Calculated properties

## monoclinic Sr6Ge2ON (space group No. 14)
r²SCAN+rVV10 results
unit-cell volume (20 atoms): 521.0 Å³

## monoclinic Ge4Sn (space group No. 12)
PET-OMAD-S (machine-learned potential) results
unit cell volume: 500.2 Å³
number of formula units Z: 4

## orthorhombic Tl3NbO4 (space group No. 44)
DFT (r2SCAN) results
unit cell volume (16 atoms): 342.7 Å³

## rhombohedral SrTiAs2O6 (space group No. 148)
DFT (r2SCAN) results
volume of the conventional unit cell (hexagonal axes): 413.4 Å³
number of atoms in the cell: 30
volume per atom: 13.78 Å³

## orthorhombic perovskite strontium plumbate
r²SCAN+rVV10 results
cell volume V (Z = 4): 292.0 Å³

## monoclinic Ca4SnO5 (space group No. 11)
DFT (r2SCAN) results
cell volume (80 atoms): 1174 Å³

## tetragonal Si3Ge2Sn (space group No. 119)
AM05 results
conventional cell volume (Z = 2): 280.0 Å³
volume per atom: 23.33 Å³

## monoclinic Cd4Mn6TeS3Se6 (space group No. 6)
DFT (PBEsol) results
unit-cell volume (20 atoms): 509.2 Å³

## C8H5NiS5 (space group P21)
rVV10 results
unit cell volume: 524.8 Å³
number of atoms in the cell: 38

## tetragonal Ti2NiBeGe2 (space group No. 115)
r²SCAN+rVV10 results
unit cell volume (6 atoms): 80.88 Å³

## triclinic Rb2Li2SiO4 (space group No. 2)
DFT (r2SCAN) results
unit cell volume: 270.7 Å³
number of atoms in the cell: 18

## orthorhombic CaRhNi (space group No. 74)
MS0 results
volume of the unit cell: 195.8 Å³
number of atoms in the cell: 12
volume per atom: 16.32 Å³

## tetragonal Ir2Mo2Si3Ge (space group No. 99)
BEEF-vdW results
unit cell volume: 112.9 Å³
number of formula units Z: 1
volume per atom: 14.11 Å³

## monoclinic AgAlGeS4 (space group No. 5)
DFT (r2SCAN) results
conventional cell volume (42 atoms): 950.0 Å³
volume per atom: 22.62 Å³

## tetragonal ScInN2 (space group No. 123)
DFT (PBE) results
volume of the unit cell: 49.11 Å³
number of formula units Z: 1

## orthorhombic MnGe4Se5 (space group No. 71)
SevenNet-l3i5 (machine-learned potential) results
volume of the unit cell: 445.4 Å³
number of atoms in the cell: 20
volume per atom: 22.27 Å³

## hexagonal Mo2Co3Ni3 (space group No. 187)
PET-OMat-S (machine-learned potential) results
volume of the conventional unit cell (Z = 1): 92.91 Å³
volume per atom: 11.61 Å³

## tetragonal LaIr2Ga2 (space group No. 129)
DFT (r2SCAN) results
unit cell volume: 189.3 Å³
number of atoms in the cell: 10

## rhombohedral HgSc4As4S (space group No. 160)
MACE-MPA-0 (machine-learned potential) results
cell volume (hexagonal axes, 30 atoms): 866.1 Å³

## cubic NaCaRhH6 (space group No. 216)
DFT (r2SCAN) results
volume of the unit cell: 367.2 Å³
number of atoms in the cell: 36
volume per atom: 10.20 Å³

## Fe7Co (space group R-3m)
hybrid DFT (HSE06) results
unit cell volume (hexagonal axes, 24 atoms): 291.5 Å³

## orthorhombic Cu3NiAl6 (space group No. 38)
MACE-MPA-0 (machine-learned potential) results
conventional cell volume: 275.6 Å³
number of formula units Z: 2

## tetragonal CSe2 (carbon diselenide) (space group No. 136)
HSE06+D3 results
conventional cell volume (6 atoms): 214.0 Å³

## hexagonal CaPtAs (space group No. 187)
DFT (r2SCAN) results
conventional cell volume (3 atoms): 64.15 Å³